| crystal | space group | method | energy above hull [meV/atom] | cohesive energy [eV/atom] | density [g/cm³] | formation energy with spin-orbit coupling [eV/atom] |
|---|---|---|---|---|---|---|
| BaNp4O12 | C2/m | r²SCAN | 105 | 6.28 | 7.11 | -3.186 |
| trigonal TlCdTeBr | P3m1 | r²SCAN+rVV10 | 70 | 2.58 | 6.12 | -0.623 |